{"compound": "Ca2CuSi2", "space_group": "C2/m, monoclinic", "method": "r2SCAN meta-GGA", "remark": "metallic, and in good metals electrons carry most of the heat", "Pugh ratio (K/G)": 1.34, "longitudinal speed of sound [km/s]": 6.15, "v_t [km/s]": 3.76, "average sound speed v_avg [km/s]": 4.15, "Debye characteristic temperature [K]": 453, "κ_L,min [W/m-K]": 1.0}
{"compound": "BaSrMgTe3", "space_group": "Pnma", "method": "r2SCAN+rVV10", "Pugh ratio (K/G)": 1.85, "longitudinal speed of sound [km/s]": 3.40, "v_t [km/s]": 1.91, "average sound speed v_avg [km/s]": 2.12, "Debye characteristic temperature [K]": 193, "κ_L,min [W/m-K]": 0.37}
{"compound": "Ba2MgPt4Ga3", "space_group": "P-4m2", "method": "r2SCAN meta-GGA", "remark": "metallic, and in good metals electrons carry most of the heat", "Pugh ratio (K/G)": 4.97, "longitudinal speed of sound [km/s]": 3.29, "v_t [km/s]": 1.31, "average sound speed v_avg [km/s]": 1.48, "Debye characteristic temperature [K]": 159, "κ_L,min [W/m-K]": 0.43}
{"compound": "YIr2Zn3", "space_group": "P6/mmm, hexagonal", "method": "r2SCAN meta-GGA", "remark": "metallic, and in good metals electrons carry most of the heat", "Pugh ratio (K/G)": 3.11, "longitudinal speed of sound [km/s]": 4.40, "v_t [km/s]": 2.09, "average sound speed v_avg [km/s]": 2.35, "Debye characteristic temperature [K]": 272, "κ_L,min [W/m-K]": 0.72}
{"compound": "SrPt8P2", "space_group": "C2/m, monoclinic", "method": "r2SCAN meta-GGA", "remark": "metallic, and in good metals electrons carry most of the heat", "Pugh ratio (K/G)": 3.29, "longitudinal speed of sound [km/s]": 4.12, "v_t [km/s]": 1.92, "average sound speed v_avg [km/s]": 2.16, "Debye characteristic temperature [K]": 253, "κ_L,min [W/m-K]": 0.69}
{"compound": "Ba3InSe4Br", "space_group": "I4/mcm, tetragonal", "method": "r2SCAN+rVV10", "Pugh ratio (K/G)": 1.72, "longitudinal speed of sound [km/s]": 3.50, "v_t [km/s]": 2.00, "average sound speed v_avg [km/s]": 2.22, "Debye characteristic temperature [K]": 210, "κ_L,min [W/m-K]": 0.42}
{"compound": "Ba6Mg5Zn", "space_group": "Cmmm", "method": "r2SCAN meta-GGA", "remark": "metallic, and in good metals electrons carry most of the heat", "Pugh ratio (K/G)": 1.69, "longitudinal speed of sound [km/s]": 2.98, "v_t [km/s]": 1.72, "average sound speed v_avg [km/s]": 1.91, "Debye characteristic temperature [K]": 165, "κ_L,min [W/m-K]": 0.30}
{"compound": "Ca2BiNbO6", "space_group": "Cmc21, orthorhombic", "method": "r2SCAN meta-GGA", "Pugh ratio (K/G)": 2.25, "longitudinal speed of sound [km/s]": 4.35, "v_t [km/s]": 2.30, "average sound speed v_avg [km/s]": 2.57, "Debye characteristic temperature [K]": 308, "κ_L,min [W/m-K]": 0.80}
{"compound": "Ti4C3P", "space_group": "R-3m", "method": "r2SCAN meta-GGA", "remark": "metallic, and in good metals electrons carry most of the heat", "Pugh ratio (K/G)": 1.41, "longitudinal speed of sound [km/s]": 9.55, "v_t [km/s]": 5.76, "average sound speed v_avg [km/s]": 6.37, "Debye characteristic temperature [K]": 843, "κ_L,min [W/m-K]": 2.3}
{"compound": "CaNi2(PO4)2", "space_group": "R-3", "method": "r2SCAN+U", "Pugh ratio (K/G)": 1.75, "longitudinal speed of sound [km/s]": 6.24, "v_t [km/s]": 3.55, "average sound speed v_avg [km/s]": 3.95, "Debye characteristic temperature [K]": 534, "κ_L,min [W/m-K]": 1.5}
{"compound": "La8RuAg2C", "space_group": "P-1, triclinic", "method": "r2SCAN meta-GGA", "remark": "metallic, and in good metals electrons carry most of the heat", "Pugh ratio (K/G)": 2.56, "longitudinal speed of sound [km/s]": 2.94, "v_t [km/s]": 1.49, "average sound speed v_avg [km/s]": 1.67, "Debye characteristic temperature [K]": 158, "κ_L,min [W/m-K]": 0.33}
{"compound": "Nb2Ni2Rh", "space_group": "P4/mbm, tetragonal", "method": "r2SCAN meta-GGA", "remark": "metallic, and in good metals electrons carry most of the heat", "Pugh ratio (K/G)": 2.27, "longitudinal speed of sound [km/s]": 6.22, "v_t [km/s]": 3.28, "average sound speed v_avg [km/s]": 3.67, "Debye characteristic temperature [K]": 452, "κ_L,min [W/m-K]": 1.2}
{"compound": "Pd3Zn4", "space_group": "R-3m, rhombohedral", "method": "r2SCAN meta-GGA", "remark": "metallic, and in good metals electrons carry most of the heat", "Pugh ratio (K/G)": 5.87, "longitudinal speed of sound [km/s]": 4.15, "v_t [km/s]": 1.55, "average sound speed v_avg [km/s]": 1.75, "Debye characteristic temperature [K]": 211, "κ_L,min [W/m-K]": 0.66}
{"compound": "CaNi2Zn5", "space_group": "Immm, orthorhombic", "method": "r2SCAN meta-GGA", "remark": "metallic, and in good metals electrons carry most of the heat", "Pugh ratio (K/G)": 2.46, "longitudinal speed of sound [km/s]": 4.11, "v_t [km/s]": 2.11, "average sound speed v_avg [km/s]": 2.36, "Debye characteristic temperature [K]": 279, "κ_L,min [W/m-K]": 0.73}
{"compound": "Ag25Bi3O18", "space_group": "P-3, trigonal", "method": "r2SCAN meta-GGA", "Pugh ratio (K/G)": 6.76, "longitudinal speed of sound [km/s]": 3.55, "v_t [km/s]": 1.25, "average sound speed v_avg [km/s]": 1.42, "Debye characteristic temperature [K]": 168, "κ_L,min [W/m-K]": 0.53}
{"compound": "CaV2O4", "space_group": "C2221", "method": "r2SCAN+U", "Pugh ratio (K/G)": 1.74, "longitudinal speed of sound [km/s]": 8.37, "v_t [km/s]": 4.77, "average sound speed v_avg [km/s]": 5.30, "Debye characteristic temperature [K]": 719, "κ_L,min [W/m-K]": 2.1}